compound; space group; method; remark; result
RbMoSeO6; P312; DFT (r2SCAN); -; "unit cell volume (Z = 1) 142.3 Å³; volume per atom 15.82 Å³"
D022 niobium trialuminide; -; hybrid DFT (HSE06); -; "volume of the unit cell 125.8 Å³; number of atoms in the cell 8; volume per atom 15.72 Å³"
NiAsSe; Pmn21; hybrid DFT (HSE06); -; "unit cell volume (Z = 2) 101.4 Å³; volume per atom 16.90 Å³"
Li4Sr2AsPH2; Amm2; vdW-DF-cx; -; "cell volume V 336.4 Å³; number of formula units Z 2; volume per atom 16.82 Å³"
wurtzite magnesium telluride; P6_3mc; rVV10; -; "unit-cell volume 138.4 Å³; number of atoms in the cell 4"
α-Sn; Fd-3m; DFT (r2SCAN); -; "unit cell volume 282.9 Å³; number of atoms in the cell 8"
PbSn4Se5; I4/mmm; optB86b-vdW; -; "volume of the unit cell 549.4 Å³; number of formula units Z 2"
Ba2TiGeO6; Fm-3m; hybrid DFT (HSE06); -; "volume of the conventional unit cell 487.6 Å³; number of formula units Z 4"
Ni3NbO6; P-1; r2SCAN+U; -; "conventional cell volume 826.4 Å³; number of atoms in the cell 80; volume per atom 10.33 Å³"
molybdenum digermanide (MoGe2); Fddd; vdW-DF2; doubtful: it relaxed to a cell whose proportions differ from the given one's by over 8%; "cell volume V 425.7 Å³; number of formula units Z 8; volume per atom 17.74 Å³"
CuAgTlAlS4; I-4; OFR2; -; cell volume (16 atoms) 341.8 Å³
MgRu2Se5; Pca2_1; r2SCAN+rVV10; -; "volume of the conventional unit cell (Z = 8) 1210 Å³; volume per atom 18.90 Å³"
ZrWSn2S8; C2/m; DFT (LDA); -; "unit cell volume 521.8 Å³; number of atoms in the cell 24; volume per atom 21.74 Å³"
uranium dinitride (UN2); P4_2/mnm; DFT (r2SCAN); -; "unit-cell volume 84.90 Å³; number of formula units Z 2"
In2Ga2AlAs5; R3m; DFT-PBEsol; -; "unit cell volume (hexagonal axes) 746.1 Å³; number of formula units Z 3"
Rb2NiCl5; I4mm; PET-OMat-S (machine-learned potential); -; "volume of the conventional unit cell (16 atoms) 495.0 Å³; volume per atom 30.94 Å³"